Computed values

* Pm-3m SrTl(100) on Pnma Ca2Ge(001): r2SCAN+rVV10 (remark: this method failed a lab check: work of separation) ideal work of separation 1.39 J m⁻²